Crystal  Symmetry  System  Method  Result
Pb7SnS6Se2  C2/m  -1.5% biaxial strain in the (100) plane  GW (G₀W₀@r2SCAN)  theoretical direct band gap 0.428 eV
monoclinic V₂Mo₈Al  C2/m, no. 12  -  r2SCAN meta-GGA  cell volume per atom 15.1 A^3/atom